Q: What does EAM (force field) give for TaCo [R-3m, rhombohedral] (remark: doubtful: it relaxed to a cell whose proportions differ from the given one's by over 8%)?
A: The cell volume V (hexagonal axes) is 83.84 Å³, the number of formula units Z is 3 and the volume per atom is 13.97 Å³.

Task: estimate the DFT-PBE result for Cs2NiBi2 [Cmcm, orthorhombic].
Answer: unit-cell volume 819.6 Å³, number of atoms in the cell 20 and volume per atom 40.98 Å³

Task: estimate the DFT-r2SCAN result for CaAuGa [P-6m2, hexagonal].
Answer: cell volume V (Z = 1) 65.49 Å³ and volume per atom 21.83 Å³

Task: estimate the DFT (LDA) result for W6PtAl [Pm-3].
Answer: conventional cell volume 121.0 Å³ and number of formula units Z 1

Task: estimate the DFT-r2SCAN result for ScGa2AlN4 [I-4, tetragonal].
Answer: unit cell volume 190.4 Å³ and number of formula units Z 2

Q: What does r2SCANh give for AgAlTeS [Cc, monoclinic]?
A: The unit cell volume is 408.8 Å³, the number of formula units Z is 4 and the volume per atom is 25.55 Å³.

Q: What does PET-OMAD-S (machine-learned potential) give for Zr2VCN2 [I4mm, tetragonal]?
A: The conventional cell volume (12 atoms) is 133.1 Å³ and the volume per atom is 11.09 Å³.

Task: estimate the DFT-r2SCAN result for Pt2AgAuGa4 [Pm].
Answer: volume of the unit cell 133.9 Å³ and number of formula units Z 1